[DD-RSH-CAM] orthorhombic BiSbSe3 (Pnma), Sn on Sb's site: transition level (+1/-1) above E_v = 0.57 eV, transition level (+1/-1) below E_c = 0.70 eV
[r2SCAN+rVV10 with HSE06 band edges] MgZn2Te3 (Cc), Te-on-Zn antisite, position 4a, x/a = 0.0, y/b = 0.25, z/c = 0.5: double donor level (+2/+1) above E_v = 0.20 eV, double donor level (+2/+1) below E_c = 2.39 eV, donor level (+1/0) above E_v = 0.65 eV, donor level (+1/0) below E_c = 1.93 eV, acceptor level (0/-1) above E_v = 1.47 eV, acceptor level (0/-1) below E_c = 1.11 eV
[r2SCAN with HSE06 band edges] carbon (Fd-3m), Au substitutional: double donor level (+2/+1) above E_v = 0.80 eV, double donor level (+2/+1) below E_c = 4.50 eV, donor level (+1/0) above E_v = 2.19 eV, donor level (+1/0) below E_c = 3.11 eV, acceptor level (0/-1) above E_v = 3.29 eV, acceptor level (0/-1) below E_c = 2.02 eV
[DD-RSH-CAM] wolframite-type MgWO4 (P2/c), Mg on W's site: transition level (+4/+3) above E_v = 1.75 eV, transition level (+4/+3) below E_c = 4.41 eV, transition level (+3/+1) above E_v = 1.98 eV, transition level (+3/+1) below E_c = 4.18 eV, double acceptor level (-1/-2) above E_v = 2.60 eV, double acceptor level (-1/-2) below E_c = 3.57 eV
[DD-RSH-CAM] wurtz-stannite Ag2ZnSiS4, Ag vacancy: transition level (+1/-1) above E_v = 0.49 eV, transition level (+1/-1) below E_c = 2.57 eV
[r2SCAN with HSE06 band edges] LaY3O6 (C2), La self-interstitial: acceptor level (0/-1) above E_v = 4.87 eV, acceptor level (0/-1) below E_c = 0.33 eV, double acceptor level (-1/-2) above E_v = 4.91 eV, double acceptor level (-1/-2) below E_c = 0.28 eV
[HSE06 hybrid DFT] tin(II) monofluorophosphate (P2_1/c), Pr atom occupying a Sn lattice site (remark: further charges may be stable; 4f levels left out): transition level (+1/-1) above E_v = 3.75 eV, transition level (+1/-1) below E_c = 0.71 eV
[r2SCAN with HSE06 band edges] tetragonal sodium borohydride (P4_2/nmc), Mg atom occupying a Na lattice site (remark: further charges may be stable): transition level (+1/-1) above E_v = 6.14 eV, transition level (+1/-1) below E_c = 1.48 eV
[r2SCAN with HSE06 band edges] Sc2S3 (P-1), Cl on S's site, site 2i at 0.35 0.22 0.38: donor level (+1/0) above E_v = 2.19 eV, donor level (+1/0) below E_c = 0.04 eV
[DD-RSH-CAM] olivine-type magnesium thioaluminate, Mg-on-Al antisite, position 4a, x/a = 0, y/b = 0, z/c = 0 (remark: further charges may be stable): acceptor level (0/-1) above E_v = 0.77 eV, acceptor level (0/-1) below E_c = 3.96 eV
[DD-RSH-CAM] BaV8O21 (P-1), Mo on V's site, site 2i at 0.46 0.18 0.08 (remark: further charges may be stable): donor level (+1/0) above E_v = 2.41 eV, donor level (+1/0) below E_c = 1.27 eV
[r2SCAN+rVV10 with HSE06 band edges] HgGa4As4Se (R3m), La atom occupying a Hg lattice site: donor level (+1/0) above E_v = 0.98 eV, donor level (+1/0) below E_c = 0.00 eV
[HSE06 hybrid DFT] Zn5Te4S (Imm2), S self-interstitial (remark: further charges may be stable): transition level (0/-2) above E_v = 1.82 eV, transition level (0/-2) below E_c = 0.15 eV
[DD-RSH-CAM] Bi3GaS6 (Cmc2_1), Bi-on-Ga antisite (remark: further charges may be stable): double donor level (+2/+1) above E_v = 0.68 eV, double donor level (+2/+1) below E_c = 1.44 eV, donor level (+1/0) above E_v = 0.68 eV, donor level (+1/0) below E_c = 1.44 eV
[HSE06 hybrid DFT] CuAlBr4 (P-42c), Br vacancy (remark: further charges may be stable): transition level (+1/-1) above E_v = 1.88 eV, transition level (+1/-1) below E_c = 2.11 eV
[HSE06 hybrid DFT] K2LiInAs2 (Cmce), In on Li's site (remark: further charges may be stable): double donor level (+2/+1) above E_v = 1.26 eV, double donor level (+2/+1) below E_c = 0.16 eV, donor level (+1/0) above E_v = 1.39 eV, donor level (+1/0) below E_c = 0.02 eV